Simulation summary

## K4Mg3H10 (I4/mmm)
DFT (r2SCAN) results
total magnetic moment per formula unit: 0.00 Bohr magnetons

## Mn$_2$PtPd (P4/mmm, no. 123)
DFT (r2SCAN) results
remark: not the ground state
net magnetic moment: 9.16 μB per formula unit

## molybdenum diphosphide (Pa-3, no. 205)
vdW-DF-cx results
remark: another spin order may be lower
total magnetic moment: 1.80 μB per formula unit

## famatinite-type Cu$_3$SbSe$_4$
DFT (r2SCAN) results
magnetic moment per formula unit: 0.00 μB

## manganese gallium selenide (I-42m, no. 121)
PBEsol0 results
total magnetic moment per formula unit: 0.00 μB

## CaSnTeO6 (P312)
DFT (r2SCAN) results
net magnetic moment: 0.00 μB per formula unit

## CsBaMnS4 (P21/m)
r2SCAN+rVV10 results
total magnetic moment per formula unit: 2.00 Bohr magnetons

## Ba$_2$PrRuO$_6$ (I4/mmm, no. 139)
DFT (PBEsol) results
remark: another spin order may be lower
magnetic moment per formula unit: 2.82 μB

## eta2-CuAl (C2/m)
DFT (r2SCAN) results
net magnetic moment: 0.00 μB/formula unit

## Cs$_2$CdSiSe$_4$ (Pca2$_1$, no. 29)
r2SCAN+rVV10 results
net moment per formula unit: 0.00 μB

## Fr$_5$SbTe$_4$ (P1, no. 1)
r2SCAN+D4 results
total magnetic moment: 0.00 μB per formula unit

## Li$_6$Zn$_3$(BO$_3$)$_4$ (P-1, no. 2)
DFT (r2SCAN) results
net moment: 0.00 μB/formula unit

## BaCdNi$_4$O$_8$ (Imm2, no. 44)
DFT (r2SCAN) results
total magnetic moment: 0.00 μB per formula unit

## Hf$_2$CoNi$_3$Si$_4$ (C222, no. 21)
r2SCAN+rVV10 results
remark: another spin order may be lower
total spin moment per formula unit: 1.36 μB

## yttrium(III) oxide (R-3c, no. 167)
hybrid DFT (HSE06) results
total spin moment per formula unit: 0.00 μB

## O'3-sodium nickelate (C2/m, no. 12)
DFT (r2SCAN) results
remark: the magnetic order is undecided
total magnetic moment per formula unit: 1.0 μB

## Cs$_2$Te$_3$ (Cmc2$_1$, no. 36)
hybrid DFT (HSE06) results
magnetic moment per formula unit: 0.00 μB

## Mn$_6$Rh$_7$Ga$_{16}$ (Fm-3m, no. 225)
DFT (PBE) results
remark: another spin order may be lower
net magnetic moment: 19.34 μB per formula unit

## NaRu$_4$Ga$_2$Al$_3$ (P4/mmm, no. 123)
r2SCAN+rVV10 results
magnetic moment per formula unit: 0.00 μB

## NaLaTa$_2$O$_7$ (I-4m2, no. 119)
DFT (r2SCAN) results
total spin moment: 0.00 μB/formula unit

## MoO(SO4) (P21/m)
r2SCAN+U results
net moment: 0.00 μB/formula unit

## GeSi$_{15}$ (P1, no. 1)
hybrid DFT (HSE06) results
net magnetic moment: 0.00 μB/formula unit

## B2Co3Ho (P6/mmm)
MGGAC results
remark: other calculations of this phase find no net moment
magnetic moment per formula unit: 5.07 μB

## Cs$_2$SiS$_3$ (C2/m, no. 12)
r2SCAN+rVV10 results
magnetic moment: 0.00 μB/formula unit

## Na5F7 (R-3m)
DFT (LDA) results
magnetic moment per formula unit: 0.00 μB

## thorium nitride fluoride (R-3m, no. 166)
hybrid DFT (HSE06) results
net magnetic moment: 0.00 μB/formula unit

## Fe$_5$Ni$_3$ (R32, no. 155)
DFT (r2SCAN) results
remark: another spin order may be lower
total magnetic moment: 16.70 μB per formula unit

## Y$_6$CdIn$_5$ (Immm, no. 71)
DFT (r2SCAN) results
net magnetic moment: 0.00 μB per formula unit

## NiAg9 (P-6m2)
DFT (PBEsol) results
total magnetic moment: 0.21 μB per formula unit

## KLi$_8$Ba$_{15}$Sc$_8$Si$_{16}$ (P1, no. 1)
r2SCAN+rVV10 results
net moment per formula unit: 0.00 μB

## CeCu2SiGe (I4mm)
DFT (PBE) results
net moment per formula unit: 0.44 μB

## Ra$_2$SnO$_4$ (I4/mmm, no. 139)
DFT (r2SCAN) results
total spin moment: 0.00 μB/formula unit